First-principles data

1. barium copper telluride (BaCu2Te2) (Pnma): r2SCAN+rVV10 entropy of lattice vibrations at 50 K 40.0 J/(mol K), entropy of lattice vibrations at 100 K 99.0 J/(mol K), entropy of lattice vibrations at 200 K 177.0 J/(mol K), entropy of lattice vibrations at 298 K 225.0 J/(mol K), entropy of lattice vibrations at 600 K 311.0 J/(mol K), entropy of lattice vibrations at 1000 K 374.5 J/(mol K)
2. Sr3AgPtO6 (R-3c): r2SCAN meta-GGA entropy of lattice vibrations at 50 K 30 J/(mol K), entropy of lattice vibrations at 100 K 90 J/(mol K), entropy of lattice vibrations at 200 K 202 J/(mol K), entropy of lattice vibrations at 298 K 289 J/(mol K), entropy of lattice vibrations at 600 K 464 J/(mol K), entropy of lattice vibrations at 1000 K 601 J/(mol K)